DFT results

Compound, Space group, Method, Result
Na2AuBi, Cmcm, r2SCAN+rVV10 and r2SCAN, strongest IR peak position 123 cm⁻¹; IIR of the strongest band 170 km/mol; total integrated IR intensity 540 km/mol; maximum polar-mode LO frequency ωLO 189 cm⁻¹
strontium diselenite, "P-1, triclinic", DFT (r2SCAN), strongest IR peak position 781 cm⁻¹; IIR of the strongest band 637 km/mol; total integrated IR intensity 3855 km/mol; maximum polar-mode LO frequency ωLO 908 cm⁻¹
Sr2NbN3, "Cmc2_1, orthorhombic", DFT (r2SCAN), strongest IR peak position 641 cm⁻¹; IIR of the strongest band 2006 km/mol; total integrated IR intensity 7060 km/mol; maximum polar-mode LO frequency ωLO 846 cm⁻¹
Ba4Mn3O7(BO3), "Amm2, orthorhombic", r2SCAN+U and HSE06, strongest IR peak position 300 cm⁻¹; IIR of the strongest band 2474 km/mol; total integrated IR intensity 18354 km/mol; maximum polar-mode LO frequency ωLO 1323 cm⁻¹
Y2GeO5, C2/c, DFT (r2SCAN), strongest IR peak position 524 cm⁻¹; IIR of the strongest band 677 km/mol; total integrated IR intensity 5937 km/mol; maximum polar-mode LO frequency ωLO 860 cm⁻¹
CsBi2Br7, "P-1, triclinic", r2SCAN+rVV10 and r2SCAN, strongest IR peak position 130 cm⁻¹; IIR of the strongest band 262 km/mol; total integrated IR intensity 1417 km/mol; maximum polar-mode LO frequency ωLO 202 cm⁻¹
ZnInAlTe2Se2, "P1, triclinic", r2SCAN+rVV10 and r2SCAN, strongest IR peak position 321 cm⁻¹; IIR of the strongest band 320 km/mol; total integrated IR intensity 1566 km/mol; maximum polar-mode LO frequency ωLO 367 cm⁻¹
DyVO3, "Pnma, orthorhombic", r2SCAN+U and HSE06, strongest IR peak position 456 cm⁻¹; IIR of the strongest band 860 km/mol; total integrated IR intensity 4539 km/mol